First-principles data

Compound & Symmetry & Theory & Remark & Result \\
\hline
Na$_3$Bi$_2$VSe$_6$ & C2/m, No. 12 & r2SCAN+rVV10 shifted to the HSE06 gap & - & calculated onset above band gap 0.06 eV; onset of direct absorption at 10 per μm 1.52 eV; direct absorption at 589 nm 5.6 per μm; efficiency of an ideal solar cell 0.5 μm thick by direct absorption 30.7 % \\
monoclinic SrBiO$_3$ & - & r2SCAN shifted to the HSE06 gap & - & calculated onset above band gap 0.83 eV; onset of direct absorption at 10 per μm 2.07 eV; direct absorption at 589 nm 20 per μm; efficiency of an ideal solar cell 0.5 μm thick by direct absorption 11.3 % \\
SrBi$_3$CuS$_6$ & Pmc2$_1$, No. 26 & r2SCAN shifted to the HSE06 gap + SOC & - & calculated onset above band gap 0.07 eV; onset of direct absorption at 10 per μm 2.05 eV; direct absorption at 589 nm 11 per μm; efficiency of an ideal solar cell 0.5 μm thick by direct absorption 29.7 % \\
Tl2PrPmSe4 & P2/m & r2SCAN+rVV10 shifted to the HSE06 gap & 4f levels left out & calculated onset above band gap 1.02 eV; onset of direct absorption at 10 per μm 3.40 eV; direct absorption at 589 nm 0.0055 per μm; efficiency of an ideal solar cell 0.5 μm thick by direct absorption 5.7 % \\
alpha-AgSbS$_2$ & C2/c, No. 15 & r2SCAN shifted to the HSE06 gap & - & calculated onset above band gap 0.19 eV; onset of direct absorption at 10 per μm 2.65 eV; direct absorption at 589 nm 0.00 per μm; efficiency of an ideal solar cell 0.5 μm thick by direct absorption 14.9 % \\
Mg2Sn2AsP3 & C2 & r2SCAN+rVV10 shifted to the HSE06 gap & - & calculated onset above band gap 0.10 eV; onset of direct absorption at 10 per μm 2.68 eV; direct absorption at 589 nm 2.2 per μm; efficiency of an ideal solar cell 0.5 μm thick by direct absorption 21.4 % \\
BaCaBiBr & R-3m & r2SCAN+rVV10 shifted to the HSE06 gap & - & calculated onset above band gap 0.12 eV; onset of direct absorption at 10 per μm 2.72 eV; direct absorption at 589 nm 0.00 per μm; efficiency of an ideal solar cell 0.5 μm thick by direct absorption 10.5 % \\
K$_2$PbSeS & P2$_1$/m, No. 11 & r2SCAN+rVV10 shifted to the HSE06 gap & - & calculated onset above band gap 0.26 eV; onset of direct absorption at 10 per μm 2.66 eV; direct absorption at 589 nm 4.9 per μm; efficiency of an ideal solar cell 0.5 μm thick by direct absorption 18.9 % \\
Dy2S3 & Pnma & r2SCAN shifted to the HSE06 gap & 4f levels left out & calculated onset above band gap 0.72 eV; onset of direct absorption at 10 per μm 2.82 eV; direct absorption at 589 nm 1.2 per μm; efficiency of an ideal solar cell 0.5 μm thick by direct absorption 14.1 % \\
LaAuO & R$\bar{3}$m, No. 166 & r2SCAN shifted to the HSE06 gap & - & calculated onset above band gap 0.82 eV; onset of direct absorption at 10 per μm 1.76 eV; direct absorption at 589 nm 18 per μm; efficiency of an ideal solar cell 0.5 μm thick by direct absorption 12.0 % \\
LiAgNpO5 & C2/c & r2SCAN shifted to the HSE06 gap & - & calculated onset above band gap 0.03 eV; onset of direct absorption at 10 per μm 1.77 eV; efficiency of an ideal solar cell 0.5 μm thick by direct absorption 31.3 % \\
Zr$_3$TeI$_7$ & P3m1, No. 156 & r2SCAN+rVV10 shifted to the HSE06 gap & - & calculated onset above band gap 0.50 eV; direct absorption at 589 nm 8.6 per μm; efficiency of an ideal solar cell 0.5 μm thick by direct absorption 18.6 % \\
Sr$_5$In$_2$P$_6$ & Pbam, No. 55 & r2SCAN+rVV10 shifted to the HSE06 gap & - & calculated onset above band gap 0.69 eV; onset of direct absorption at 10 per μm 2.30 eV; direct absorption at 589 nm 8.4 per μm; efficiency of an ideal solar cell 0.5 μm thick by direct absorption 17.3 % \\
CuScSnTe2Se & Cmcm & r2SCAN shifted to the HSE06 gap & - & calculated onset above band gap 0.44 eV; onset of direct absorption at 10 per μm 1.83 eV; direct absorption at 589 nm 34 per μm; efficiency of an ideal solar cell 0.5 μm thick by direct absorption 20.3 % \\
Na$_3$Tl$_3$CoO$_8$ & R$\bar{3}$m, No. 166 & r2SCAN shifted to the HSE06 gap & - & calculated onset above band gap 0.71 eV; onset of direct absorption at 10 per μm 3.08 eV; direct absorption at 589 nm 0.028 per μm; efficiency of an ideal solar cell 0.5 μm thick by direct absorption 9.2 % \\
BaCaPtO$_3$ & C2/m, No. 12 & r2SCAN shifted to the HSE06 gap & - & calculated onset above band gap 0.59 eV; onset of direct absorption at 10 per μm 3.35 eV; direct absorption at 589 nm 0.00 per μm; efficiency of an ideal solar cell 0.5 μm thick by direct absorption 10.9 % \\